Computed values

According to DFT-r2SCAN, Ca2Zn3Al5 (space group Ibam) has an energy above hull of 18 meV/atom, a cohesive energy of 2.96 eV/atom, a states at Fermi level of 0.30 per eV per atom, an unenhanced Sommerfeld coefficient of 7.1 mJ/(mol K²) and a density of 3.51 g/cm³.

According to DFT-r2SCAN, Sr$_3$AuIn$_3$Ge$_2$ (space group P$\bar{6}$2m) has an energy above hull of 18 meV/atom, a cohesive energy of 3.30 eV/atom, a states at Fermi level of 0.21 per eV per atom, an unenhanced Sommerfeld coefficient of 4.50 mJ/(mol K²), a density of 6.71 g/cm³ and a formation energy with spin-orbit coupling of -0.667 eV/atom.

At the DFT-r2SCAN level, VGaAl$_2$ (space group I4/mmm) shows an energy above hull of 2 meV/atom, a cohesive energy of 3.98 eV/atom, a states at Fermi level of 0.13 per eV per atom, an unenhanced Sommerfeld coefficient of 1.24 mJ/(mol K²) and a density of 5.03 g/cm³.

According to DFT-r2SCAN, Mg2Au6Zn (space group P42/mnm) has an energy above hull of 5 meV/atom, a cohesive energy of 3.21 eV/atom, a states at Fermi level of 0.24 per eV per atom, an unenhanced Sommerfeld coefficient of 5.04 mJ/(mol K²), a density of 14.14 g/cm³ and a formation energy with spin-orbit coupling of -0.393 eV/atom.

At the DFT-r2SCAN level, HfZr$_2$NiRh$_2$In$_3$ (space group Amm2) shows an energy above hull of 4 meV/atom, a cohesive energy of 5.16 eV/atom, a states at Fermi level of 0.41 per eV per atom, an unenhanced Sommerfeld coefficient of 8.73 mJ/(mol K²), a density of 9.80 g/cm³ and a formation energy with spin-orbit coupling of -0.665 eV/atom.

According to DFT-r2SCAN, Ca$_3$Ag$_3$Au (space group R$\bar{3}$) has an energy above hull of 42 meV/atom, a cohesive energy of 3.02 eV/atom, a states at Fermi level of 0.39 per eV per atom, an unenhanced Sommerfeld coefficient of 6.44 mJ/(mol K²), a density of 6.26 g/cm³ and a formation energy with spin-orbit coupling of -0.411 eV/atom.

According to DFT-r2SCAN, Sc4N3 (space group R-3m) has an energy above hull of 12 meV/atom, a cohesive energy of 6.23 eV/atom, a states at Fermi level of 0.25 per eV per atom, an unenhanced Sommerfeld coefficient of 4.20 mJ/(mol K²) and a density of 3.94 g/cm³.

At the DFT-r2SCAN level, Ag2PbBiF8 (space group P-1) shows an energy above hull of 38 meV/atom, a cohesive energy of 3.50 eV/atom, a states at Fermi level of 0.58 per eV per atom, an unenhanced Sommerfeld coefficient of 16.3 mJ/(mol K²), a density of 7.05 g/cm³ and a formation energy with spin-orbit coupling of -1.930 eV/atom.

According to DFT-r2SCAN, Sr3Ga2 (space group C2/c) has an energy above hull of 26 meV/atom, a cohesive energy of 2.60 eV/atom, a states at Fermi level of 0.65 per eV per atom, an unenhanced Sommerfeld coefficient of 7.60 mJ/(mol K²) and a density of 4.10 g/cm³.

According to DFT-r2SCAN, Sc$_5$PtAl$_4$ (space group P4/mmm) has an energy above hull of 32 meV/atom, a cohesive energy of 4.66 eV/atom, a states at Fermi level of 0.38 per eV per atom, an unenhanced Sommerfeld coefficient of 8.9 mJ/(mol K²), a density of 4.65 g/cm³ and a formation energy with spin-orbit coupling of -0.641 eV/atom.

At the DFT-r2SCAN level, BaZn$_6$Ga$_{12}$ (space group R$\bar{3}$m) shows an energy above hull of 140 meV/atom, a cohesive energy of 2.37 eV/atom, a states at Fermi level of 0.32 per eV per atom, an unenhanced Sommerfeld coefficient of 14.2 mJ/(mol K²) and a density of 6.29 g/cm³.

At the DFT-r2SCAN level, Nb$_2$MoSb (space group Ama2) shows an energy above hull of 14 meV/atom, a cohesive energy of 5.52 eV/atom, a states at Fermi level of 0.49 per eV per atom, an unenhanced Sommerfeld coefficient of 4.60 mJ/(mol K²), a density of 9.48 g/cm³ and a formation energy with spin-orbit coupling of -0.260 eV/atom.

According to DFT-r2SCAN, BaPd$_2$SbP (space group I4/mmm) has an energy above hull of 31 meV/atom, a cohesive energy of 4.09 eV/atom, a states at Fermi level of 0.36 per eV per atom, an unenhanced Sommerfeld coefficient of 4.25 mJ/(mol K²), a density of 7.51 g/cm³ and a formation energy with spin-orbit coupling of -0.851 eV/atom.

At the DFT-r2SCAN level, Mg$_4$RhPtGe$_2$ (space group P$\bar{6}$m2) shows an energy above hull of 12 meV/atom, a cohesive energy of 3.79 eV/atom, a states at Fermi level of 0.17 per eV per atom, an unenhanced Sommerfeld coefficient of 3.12 mJ/(mol K²), a density of 6.44 g/cm³ and a formation energy with spin-orbit coupling of -0.573 eV/atom.

According to r²SCAN+rVV10, Y4PdTeSe2 (space group P2/m) has an energy above hull of 74 meV/atom, a cohesive energy of 5.31 eV/atom, a states at Fermi level of 0.56 per eV per atom, an unenhanced Sommerfeld coefficient of 10.48 mJ/(mol K²), a density of 6.15 g/cm³ and a formation energy with spin-orbit coupling of -1.590 eV/atom.

According to DFT-r2SCAN, PrCoGe$_2$ (space group Cmcm) has an energy above hull of 0.0 meV/atom, a states at Fermi level of 0.37 per eV per atom, an unenhanced Sommerfeld coefficient of 3.52 mJ/(mol K²), a density of 7.62 g/cm³ and a net moment without 4f moments of 0.00 μB per formula unit.

At the DFT-r2SCAN level, Sr$_2$Ag$_3$ZnGe$_4$ (space group P$\bar{4}$m2) shows an energy above hull of 72 meV/atom, a cohesive energy of 3.23 eV/atom, a states at Fermi level of 0.34 per eV per atom, an unenhanced Sommerfeld coefficient of 8.1 mJ/(mol K²) and a density of 6.63 g/cm³.

According to DFT-r2SCAN, RhHg$_2$ (space group P4/mmm) has an energy above hull of 9 meV/atom, a cohesive energy of 2.18 eV/atom, a states at Fermi level of 0.31 per eV per atom, an unenhanced Sommerfeld coefficient of 2.16 mJ/(mol K²), a density of 13.14 g/cm³ and a formation energy with spin-orbit coupling of -0.092 eV/atom. When it is measured, the formation enthalpy is -13.6 kcal/mol (vapour pressure).

According to DFT-r2SCAN, Mg$_4$CuIn$_3$ (space group P4/mmm) has an energy above hull of 27 meV/atom, a cohesive energy of 2.35 eV/atom, a states at Fermi level of 0.35 per eV per atom, an unenhanced Sommerfeld coefficient of 6.72 mJ/(mol K²) and a density of 5.04 g/cm³.

According to DFT-r2SCAN, Ag$_8$TeSe$_2$ (space group Cm) has an energy above hull of 60 meV/atom, a cohesive energy of 2.79 eV/atom, a states at Fermi level of 0.08 per eV per atom, an unenhanced Sommerfeld coefficient of 2.1 mJ/(mol K²), a density of 8.27 g/cm³ and a formation energy with spin-orbit coupling of -0.037 eV/atom.

At the DFT-r2SCAN level, La$_2$Rh$_3$PdGe$_4$ (space group P$\bar{4}$m2) shows an energy above hull of 35 meV/atom, a cohesive energy of 5.29 eV/atom, a states at Fermi level of 0.67 per eV per atom, an unenhanced Sommerfeld coefficient of 15.7 mJ/(mol K²) and a density of 8.67 g/cm³.

According to DFT-r2SCAN, MgTiPd$_2$ (space group P4/mmm) has an energy above hull of 14 meV/atom, a cohesive energy of 4.27 eV/atom, a states at Fermi level of 0.82 per eV per atom, an unenhanced Sommerfeld coefficient of 7.72 mJ/(mol K²) and a density of 7.39 g/cm³.

At the DFT-r2SCAN level, BaPd$_2$Ge (space group Pmmn) shows an energy above hull of 23 meV/atom, a cohesive energy of 4.24 eV/atom, a states at Fermi level of 0.38 per eV per atom, an unenhanced Sommerfeld coefficient of 3.60 mJ/(mol K²) and a density of 7.43 g/cm³.

At the DFT-r2SCAN level, CoInSb (space group F-43m) shows an energy above hull of 196 meV/atom, a cohesive energy of 3.19 eV/atom, a states at Fermi level of 0.58 per eV per atom, an unenhanced Sommerfeld coefficient of 4.08 mJ/(mol K²), a density of 8.37 g/cm³ and a formation energy with spin-orbit coupling of 0.029 eV/atom.

According to r²SCAN+rVV10, Ba2USe2S2 (space group I4/mmm) has an energy above hull of 54 meV/atom, a cohesive energy of 5.26 eV/atom, a states at Fermi level of 0.26 per eV per atom, an unenhanced Sommerfeld coefficient of 4.27 mJ/(mol K²), a density of 5.45 g/cm³ and a formation energy with spin-orbit coupling of -2.115 eV/atom.

At the r²SCAN+rVV10 level, TaSe$_3$ (tantalum triselenide) (space group Pmmn) shows an energy above hull of 89 meV/atom, a cohesive energy of 4.78 eV/atom, a states at Fermi level of 0.37 per eV per atom, an unenhanced Sommerfeld coefficient of 3.44 mJ/(mol K²), a density of 7.63 g/cm³ and a formation energy with spin-orbit coupling of -0.673 eV/atom.

According to DFT-r2SCAN, Ta$_5$Ga$_2$Sb (space group Fmmm) has an energy above hull of 29 meV/atom, a cohesive energy of 6.27 eV/atom, a states at Fermi level of 0.52 per eV per atom, an unenhanced Sommerfeld coefficient of 9.84 mJ/(mol K²), a density of 14 g/cm³ and a formation energy with spin-orbit coupling of -0.281 eV/atom.

At the DFT-r2SCAN level, MgAg$_4$Sb (space group C2/m) shows an energy above hull of 123 meV/atom, a cohesive energy of 2.64 eV/atom, a states at Fermi level of 0.25 per eV per atom, an unenhanced Sommerfeld coefficient of 3.48 mJ/(mol K²), a density of 8.40 g/cm³ and a formation energy with spin-orbit coupling of -0.019 eV/atom.

At the DFT-r2SCAN level, Y$_2$RhAuAl$_4$ (space group Amm2) shows an energy above hull of 48 meV/atom, a cohesive energy of 4.76 eV/atom, a states at Fermi level of 0.38 per eV per atom, an unenhanced Sommerfeld coefficient of 7.20 mJ/(mol K²), a density of 6.34 g/cm³ and a formation energy with spin-orbit coupling of -0.835 eV/atom.

At the r²SCAN+rVV10 level, Sr2RhPd3Bi4 (space group P-4m2) shows an energy above hull of 28 meV/atom, a cohesive energy of 3.90 eV/atom, a states at Fermi level of 0.57 per eV per atom, an unenhanced Sommerfeld coefficient of 13.4 mJ/(mol K²), a density of 9.58 g/cm³ and a formation energy with spin-orbit coupling of -0.535 eV/atom.

According to r²SCAN+rVV10, Y$_4$Bi$_3$Se (space group Cmmm) has an energy above hull of 19 meV/atom, a cohesive energy of 4.81 eV/atom, a states at Fermi level of 0.26 per eV per atom, an unenhanced Sommerfeld coefficient of 4.96 mJ/(mol K²), a density of 7.52 g/cm³ and a formation energy with spin-orbit coupling of -1.330 eV/atom.

According to DFT-r2SCAN, Hf$_2$Au$_6$Zn (space group C2/m) has an energy above hull of 19 meV/atom, a cohesive energy of 4.31 eV/atom, a states at Fermi level of 0.33 per eV per atom, an unenhanced Sommerfeld coefficient of 6.93 mJ/(mol K²), a density of 16.54 g/cm³ and a formation energy with spin-orbit coupling of -0.480 eV/atom.